First-principles data

C₈H₈CuN₄NaO₂Se₄ [No. 14]
functional: r2SCAN+rVV10
single-layer thickness (outermost atoms, center to center): 10.21 Å
basal spacing of the crystal: 7.77 Å
closest interlayer contact distance: 2.02 Å

GeP (germanium phosphide) [No. 166]
functional: r2SCAN+rVV10
single-layer thickness (outermost atoms, center to center): 4.54 Å
strain ε of the layer when freed from the bulk: -0.2 %
basal spacing of the crystal: 7.67 Å
closest interlayer contact distance: 3.77 Å